Compound & Space group & Functional & Result \\
\hline
W3S5Se & Cm & r²SCAN+D3(BJ) & cell volume (Z = 2) 331.7 Å³; volume per atom 18.43 Å³ \\
H$_{2}$NiO$_{2}$ & P$\bar{3}$m1, trigonal & rev-vdW-DF2 & unit cell volume (5 atoms) 38.02 Å³; volume per atom 7.604 Å³ \\
AgAlBaGa$_{2}$ & I$\bar{4}$m2, tetragonal & DFT (r2SCAN) & volume of the conventional unit cell (Z = 2) 228.7 Å³ \\
Hg$_{3}$Se$_{2}$Sn$_{2}$Te$_{3}$ & C2/m, monoclinic & MACE-MPA-0 (machine-learned potential) & unit-cell volume 623.6 Å³; number of formula units Z 2 \\
AgNiSn & F$\bar{4}$3m, cubic & WC & unit cell volume 214.2 Å³; number of atoms in the cell 12 \\
potassium hexachloromolybdate(III) & P2$_{1}$/c, monoclinic & DFT-PBE & cell volume V (Z = 2) 601.2 Å³; volume per atom 30.06 Å³ \\
Pb3In2Te3I2 & Cmcm & DFT (r2SCAN) & unit cell volume 1754 Å³; number of formula units Z 4; volume per atom 43.85 Å³ \\
Sr3Ag4Sn4 & Immm & DFT (r2SCAN) & volume of the conventional unit cell 579.5 Å³; number of formula units Z 2 \\
KBiP2S6 & P21 & DFT (r2SCAN) & cell volume V (Z = 2) 501.8 Å³; volume per atom 25.09 Å³ \\
Ga$_{3}$Ti$_{4}$Zn & Fmmm, orthorhombic & DFT (r2SCAN) & unit cell volume (32 atoms) 491.5 Å³ \\
Pb$_{2}$Rh & I4/mcm, tetragonal & DFT (r2SCAN) & conventional cell volume 265.8 Å³; number of formula units Z 4 \\
Pd$_{4}$RuSc$_{5}$ & P4/mmm, tetragonal & hybrid DFT (HSE06) & cell volume 176.1 Å³; number of atoms in the cell 10; volume per atom 17.61 Å³ \\